{"compound": "BaTiO3 (11-20) [R3m] grown on CrSBr (001) [Pmmn]", "method": "r²SCAN+rVV10", "separation work [J m-2]": 0.22, "minimum atom–atom distance between film and substrate [Å]": 3.04, "interface dipole [eV]": 0.14}
{"compound": "Sr (001) in contact with NbC (110)", "method": "r²SCAN+rVV10", "ideal work of separation (W_sep) [J m-2]": 2.38, "work of adhesion W_ad (at most 2γ_metal) [J m-2]": 0.84, "contact angle (CA) [degrees]": 0, "interfacial separation [Å]": 2.01}
{"compound": "SiS2 (010) [Ibam] grown on KZnF3 (100) [Pm-3m]", "method": "r²SCAN+rVV10", "separation work [J m-2]": 0.381, "minimum atom–atom distance between film and substrate [Å]": 2.66, "interface dipole [eV]": -1.26}
{"compound": "NiSb (10-11) [P63/mmc] grown on AuBr (001) [P42/ncm]", "method": "r²SCAN+rVV10", "remark": "this method failed a lab check: work of separation", "separation work [J m-2]": 0.58}
{"compound": "TiGe2 (001) [Fddd] grown on As2Se3 (010) [P21/c]", "method": "r²SCAN+rVV10", "remark": "this method failed a lab check: work of separation", "separation work [J m-2]": 0.965}
{"compound": "DyCl3 (021) [Cmcm] grown on CaF2 (111) [Fm-3m]", "method": "r²SCAN+rVV10", "separation work [J m-2]": 0.36, "minimum atom–atom distance between film and substrate [Å]": 2.22, "interface dipole [eV]": 1.54}
{"compound": "Pd2Ge (11-21) [P-62m] grown on ScAl3 (111) [Pm-3m]", "method": "r²SCAN+rVV10", "separation work [J m-2]": 2.80, "minimum atom–atom distance between film and substrate [Å]": 2.43, "contact potential difference Φ(Pd2Ge) − Φ(ScAl3) [eV]": 0.54}
{"compound": "Mg (0001) in contact with CeO2 (111)", "method": "r²SCAN+rVV10", "remark": "this method failed its lab check", "ideal work of separation (W_sep) [J m-2]": 1.53, "work of adhesion W_ad (at most 2γ_metal) [J m-2]": 1.33, "contact angle (CA) [degrees]": 0}
{"compound": "Ag (100) [Fm-3m] grown on HfPdSn (100) [F-43m]", "method": "r²SCAN+rVV10", "remark": "this method failed a lab check: work of separation", "separation work [J m-2]": 2.12}
{"compound": "ScPd3 (110) [Pm-3m] grown on Hf5Ge3 (10-10) [P63/mcm]", "method": "r²SCAN+rVV10", "separation work [J m-2]": 4.29, "minimum atom–atom distance between film and substrate [Å]": 2.43, "contact potential difference Φ(ScPd3) − Φ(Hf5Ge3) [eV]": 0.760}
{"compound": "Pnma Sr3SiO(100) on R32 Ga7Te10(01-12)", "method": "r²SCAN+rVV10", "separation work [J m-2]": 1.34, "minimum atom–atom distance between film and substrate [Å]": 2.26}
{"compound": "CuAl (10-1) [C2/m] grown on Cu3AsS4 (110) [Pmn21]", "method": "r²SCAN+rVV10", "remark": "this method failed a lab check: work of separation", "separation work [J m-2]": 1.71}
{"compound": "PtTe (0001) [R-3m] grown on ScTe (10-10) [P63/mmc]", "method": "r²SCAN+rVV10", "separation work [J m-2]": 0.49, "minimum atom–atom distance between film and substrate [Å]": 2.90, "contact potential difference Φ(PtTe) − Φ(ScTe) [eV]": 1.25}
{"compound": "C (0001) [P63/mmc] grown on CoPt (100) [P4/mmm]", "method": "r²SCAN+rVV10", "separation work [J m-2]": 0.840, "minimum atom–atom distance between film and substrate [Å]": 2.39, "contact potential difference Φ(C) − Φ(CoPt) [eV]": -0.271}
{"compound": "CoAl (100) [Pm-3m] grown on TiN (100) [Fm-3m]", "method": "r²SCAN+rVV10", "separation work [J m-2]": 3.42, "minimum atom–atom distance between film and substrate [Å]": 1.91, "contact potential difference Φ(CoAl) − Φ(TiN) [eV]": 1.49}
{"compound": "SnSe (010) [Cmcm] grown on InGaO3 (11-20) [P63/mmc]", "method": "r²SCAN+rVV10", "separation work [J m-2]": 0.966, "minimum atom–atom distance between film and substrate [Å]": 2.30, "interface dipole [eV]": 0.106}
{"compound": "LaZn (110) [Pm-3m] grown on Pd2Ge (10-10) [P-62m]", "method": "r²SCAN+rVV10", "separation work [J m-2]": 2.87, "minimum atom–atom distance between film and substrate [Å]": 2.51, "contact potential difference Φ(LaZn) − Φ(Pd2Ge) [eV]": -1.57}
{"compound": "Ta(110) on Ti-ended Ti3AlC2(0001) (312 MAX structure)", "method": "r²SCAN+rVV10", "ideal work of separation (W_sep) [J m-2]": 4.67, "work of adhesion W_ad (at most 2γ_metal) [J m-2]": 4.67, "contact angle (CA) [degrees]": 50.6, "interfacial separation [Å]": 2.54}
{"compound": "TiB (210) [Pnma] grown on BAs (110) [F-43m], coincidence cell 2", "method": "r²SCAN+rVV10", "remark": "this method failed a lab check: work of separation", "separation work [J m-2]": 2.77}
{"compound": "CuPd (110) in contact with Mo2N (100)", "method": "r²SCAN+rVV10", "ideal work of separation (W_sep) [J m-2]": 3.34, "work of adhesion W_ad (at most 2γ_metal) [J m-2]": 3.34, "contact angle (CA) [degrees]": 44, "interfacial separation [Å]": 2.21}
{"compound": "Os (0001) [P63/mmc] grown on Ni (111) [Fm-3m]", "method": "r²SCAN+rVV10", "separation work [J m-2]": 5.03, "minimum atom–atom distance between film and substrate [Å]": 2.42, "contact potential difference Φ(Os) − Φ(Ni) [eV]": 0.36}
{"compound": "Sr2Ru3O10 (100) [C2/m] grown on RhSi (111) [P213]", "method": "r²SCAN+rVV10", "separation work [J m-2]": 2.80, "minimum atom–atom distance between film and substrate [Å]": 1.65, "contact potential difference Φ(Sr2Ru3O10) − Φ(RhSi) [eV]": -0.806}
{"compound": "Si2N2O (110) [Cmc21] grown on Ca2Ga2O5 (010) [Ima2]", "method": "r²SCAN+rVV10", "separation work [J m-2]": 2.41, "minimum atom–atom distance between film and substrate [Å]": 1.63, "interface dipole [eV]": 1.13}
{"compound": "NiAl (110) [Pm-3m] grown on Al (110) [Fm-3m]", "method": "r²SCAN+rVV10", "separation work [J m-2]": 2.90, "minimum atom–atom distance between film and substrate [Å]": 2.43, "contact potential difference Φ(NiAl) − Φ(Al) [eV]": 0.73}